Calculations on TlCs4Br5 in I4 with HSE12s yield a unit cell volume of 942.2 Å³, a number of formula units Z of 2 and a volume per atom of 47.11 Å³. Calculations on ZnHgTe2 in P-4m2 with PBE yield a unit cell volume of 132.4 Å³ and a number of atoms in the cell of 4. With PBEsol, we obtain for MnBaP in P4/nmm a unit cell volume of 144.5 Å³ and a number of formula units Z of 2. With r2SCAN, we obtain for Ca2BaCs2Se4 in C2/m a unit cell volume (18 atoms) of 711.6 Å³. Calculations on InPdLa3S7 in P63 with r2SCAN yield a unit cell volume of 585.6 Å³ and a number of formula units Z of 2. Calculations on B2 ZnEr with PET-OMat-S (machine-learned potential) yield a unit cell volume of 44.19 Å³ and a number of atoms in the cell of 2. Calculations on ZnPb3SeTe3 in Amm2 with r2SCAN yield a unit cell volume (Z = 2) of 530.0 Å³ and a volume per atom of 33.13 Å³. With r2SCAN, we obtain for Sc2La2SrO7 in I4/mmm a unit cell volume (Z = 2) of 341.3 Å³. Calculations on GaHf3N in Cmcm with r2SCAN yield a unit cell volume (20 atoms) of 326.4 Å³. Calculations on AlIn2AsSb2 in Cm with MACE-MPA-0 (machine-learned potential) yield a unit cell volume (Z = 4) of 761.0 Å³. Calculations on Zr2Hf3SSe9 in P3m1 with LDA yield a unit cell volume (15 atoms) of 347.3 Å³. Calculations on potassium hexafluorouranate(IV) in P-62m with PBEsol yield a unit cell volume (Z = 1) of 136.6 Å³. Calculations on Pb3RhLa in I4mm with PBEsol yield a unit cell volume of 269.1 Å³ and a number of atoms in the cell of 10. With MACE-MPA-0 (machine-learned potential), we obtain for L11 PtCu a unit cell volume (hexagonal axes) of 83.94 Å³ and a number of formula units Z of 3. Calculations on A15 tantalum with PBEsol yield a unit cell volume of 145.0 Å³, a number of atoms in the cell of 8 and a volume per atom of 18.12 Å³. Calculations on TaUB4 in Cmmm with PBE yield a unit cell volume (24 atoms) of 260.9 Å³. Calculations on rubidium in Im-3m with revPBE yield a unit cell volume (2 atoms) of 198.5 Å³ and a volume per atom of 99.27 Å³. Calculations on PtRh2Ir in I-4m2 with TM yield a unit cell volume (Z = 2) of 112.9 Å³. With r2SCAN+U, we obtain for BaMnSi2O6 in C2/c a unit cell volume (40 atoms) of 512.8 Å³ and a volume per atom of 12.82 Å³. Calculations on TiZr2S4Se2 in Cm with rVV10 yield a unit cell volume of 413.2 Å³, a number of atoms in the cell of 18 and a volume per atom of 22.95 Å³. Calculations on Au7Si in Fm-3m with HSE06 yield a unit cell volume of 554.4 Å³ and a number of formula units Z of 4. With r2SCAN, we obtain for Mo2RuSe4 in P-1 a unit cell volume (Z = 2) of 304.6 Å³ and a volume per atom of 21.76 Å³. Calculations on Sn2Pb2S3Se in R-3m with PBEsol yield a unit cell volume (hexagonal axes) of 607.7 Å³ and a number of formula units Z of 3. With PET-OMat-S (machine-learned potential), we obtain for CuCo2S4 in Fd-3m a unit cell volume (56 atoms) of 849.1 Å³.